Calculated properties

As$_{4}$Se$_{8}$Si [No. 81], scheme: MBD, parts: layers by HSE06 without dispersion (on r2SCAN+rVV10's structures) → exfoliation energy in HSE06 without a dispersion term -1.2 meV/Å²
I$_{4}$MnSn [No. 12], scheme: MBD-FI, parts: layers by HSE06 without dispersion (on r2SCAN+rVV10's structures) → exfoliation energy in HSE06 without a dispersion term -1.1 meV/Å²